| crystal | space group | method | orbital moment of the most magnetic atom in r2SCAN [μB] |
|---|---|---|---|
| FeMoTa4 | P4/mmm | r²SCAN with spin-orbit coupling in second variation | 0.062 |